Calculated properties

Hf2CrB6 in P6/mmm by r2SCAN → mean Bader charge on hafnium atoms 1.70 e, mean Bader charge on chromium atoms 1.08 e, mean Bader charge on boron atoms -0.75 e